Q: What does PBEsol give for GaAlP2 [R3m, No. 160]?
A: The bulk modulus is 86 GPa.

Q: What does PBEsol give for AgInSe2 [R-3m, No. 166]?
A: The bulk modulus is 75 GPa.
When AgInSe2 (chalcopyrite, I-42d) is measured, the bulk modulus is 42 GPa.

Q: What does PBEsol give for B20 TcSi?
A: The bulk modulus is 248 GPa.

Task: estimate the r2SCAN result for Zr4CuP5 [P-3m1, No. 164].
Answer: bulk modulus 124 GPa

Q: What does r2SCAN give for Ni2Ga3Sb [R-3m]?
A: The bulk modulus is 44 GPa.

Q: What does MACE-MPA-0 (machine-learned potential) give for TlGaPAs [I-4m2]?
A: The bulk modulus is 58 GPa.

Task: estimate the r2SCAN result for Au4InBi [F-43m, No. 216].
Answer: bulk modulus 104 GPa

Q: What does MACE-MPA-0 (machine-learned potential) give for ScTaO4 [I41md, No. 109]?
A: The bulk modulus is 192 GPa.

Task: estimate the PBE result for B1 InP.
Answer: bulk modulus 75 GPa
In experiments on it, the bulk modulus is 130 GPa (6-coordinate, high-pressure phase).

Task: estimate the PET-OMAD-S (machine-learned potential) result for K4I3Cl [Pm-3m, No. 221].
Answer: bulk modulus 14 GPa

Q: What does r2SCAN give for ScMoTcRu [F-43m, No. 216]?
A: The bulk modulus is 226 GPa.

Q: What does PET-OMAD-S (machine-learned potential) give for MgZnTe2 [P-4m2, No. 115]?
A: The bulk modulus is 41 GPa.

Q: What does r2SCAN give for VC [P63/mmc]?
A: The bulk modulus is 319 GPa.

Q: What does PBEsol give for Al2ScInN4 [R-3m, No. 166]?
A: The bulk modulus is 224 GPa.

Q: What does PW91 give for ScSe [P63/mmc, No. 194]?
A: The bulk modulus is 82 GPa.

Q: What does r2SCAN give for CuInSnS4 thiospinel [Imma, No. 74]?
A: The bulk modulus is 78 GPa.

Task: estimate the r2SCAN result for ScNi4P2 [P42/mnm].
Answer: bulk modulus 194 GPa

Q: What does PBEsol give for Ti2CuGa [I4/mmm, No. 139]?
A: The bulk modulus is 137 GPa.

Q: What does r2SCAN give for Ni3TeO6 [R-3, No. 148]?
A: The bulk modulus is 188 GPa.

Task: estimate the r²SCAN+rVV10 result for Li3Be2I7 [C2].
Answer: bulk modulus 16 GPa

Q: What does PBE give for β-NiAl?
A: The bulk modulus is 159 GPa.
In experiments on it, the bulk modulus is 166 GPa.

Q: What does r2SCAN give for MoNiPt [Imm2, No. 44]?
A: The bulk modulus is 277 GPa.

Q: What does PET-OMAD-S (machine-learned potential) give for w-BN [P63mc]?
A: The bulk modulus is 365 GPa.
When it is measured, the bulk modulus is 400 GPa (wurtzite, 300 K).

Q: What does MACE-MPA-0 (machine-learned potential) give for TiNbCP [P4/mmm]?
A: The bulk modulus is 211 GPa.